Simulation summary

r²SCAN+rVV10 gives Cs2CeAs2O6 (C2/m) an average Bader volume of Cs of 34.0 Å^3, an average Bader volume of Ce of 16.3 Å^3, an average Bader volume of As of 20.0 Å^3 and an average Bader volume of O of 16.3 Å^3.
r2SCAN gives Li4GeRuO6 (C2) an average Bader volume of Li of 2.9 Å^3, an average Bader volume of Ge of 6.1 Å^3, an average Bader volume of Ru of 10.6 Å^3 and an average Bader volume of O of 12.9 Å^3.
r²SCAN+rVV10 gives CsCd2Zn2As3 (P4mm) an average Bader volume of Cs of 36.9 Å^3, an average Bader volume of Cd of 20.5 Å^3, an average Bader volume of Zn of 15.6 Å^3 and an average Bader volume of As of 30.3 Å^3.
r²SCAN+rVV10 gives Rb2CaSn2S4 (C2/m) an average Bader volume of Rb of 28.1 Å^3, an average Bader volume of Ca of 13.4 Å^3, an average Bader volume of Sn of 24.0 Å^3 and an average Bader volume of S of 34.9 Å^3.